## D022 niobium trialuminide
SCAN results
remark: doubtful: it includes the strain energy of another functional's geometry
E_f: -0.47 eV per atom